First-principles data

Fe₂Tl₂Br₇ in Cm; r²SCAN+U+rVV10; barycentre of the filled part of the Br 4p band referenced to the valence band edge E_v -1.66 eV
thiospinel manganese thiochromite; r2SCAN meta-GGA; magnetization M 0.86 Bohr magnetons per atom; vs observed: saturation moment per atom 0.186 μB (spinel, low temperature, canted Mn sublattice)